Calculated properties

r2SCAN run on rhombohedral LiZnPO4 (space group R3, #146) finished: bulk modulus K = 87 GPa